Simulation summary

We ran DFT (PBEsol) on BeMg3S3Te (Cm, #8) and found that its mean electron mass is 0.26 m_e.